Simulation summary

HISS gives intermetallic Rh2Pd7 (No. 69) (remark: doubtful) a unit-cell volume of 537.6 Å³, a number of formula units Z of 4 and a volume per atom of 14.93 Å³.

PET-OMat-S (machine-learned potential) predicts that ordered NiGe0.125Si0.875 (No. 6) has a unit-cell volume (16 atoms) of 197.0 Å³.

r2SCAN predicts that intermetallic HfPdAgAl (No. 216) has a unit-cell volume (16 atoms) of 270.4 Å³.

GFN1-xTB (tight binding) predicts that Ru7Co (P4/mmm) has a unit-cell volume (Z = 1) of 108.3 Å³.

r2SCAN gives Cu8O11 (copper oxide) (No. 43) a unit-cell volume of 1511 Å³ and a number of formula units Z of 8.

BLYP predicts that intermetallic Pd2AgZn (No. 123) has a unit-cell volume (4 atoms) of 65.90 Å³.

PBEsol gives Co2ZrGe2 (cobalt zirconium germanide) (No. 139) a unit-cell volume of 141.7 Å³ and a number of formula units Z of 2.

r2SCAN gives intermetallic Hf3Ti3Sn (No. 176) a unit-cell volume of 279.4 Å³ and a number of atoms in the cell of 14.

r2SCAN predicts that La3ScO6 (P21/c) has a unit-cell volume (20 atoms) of 305.4 Å³.

HSEsol predicts that Ba2ZnV2O8 (barium zinc vanadium oxide) (No. 14) has a unit-cell volume of 767.5 Å³ and a number of atoms in the cell of 52.

PBEsol predicts that CdZnS2 (P3m1) has a unit-cell volume of 87.30 Å³ and a number of formula units Z of 1.

PET-OMAD-S (machine-learned potential) gives PbSi3C2Ge2 (No. 156) a unit-cell volume of 128.4 Å³ and a number of atoms in the cell of 8.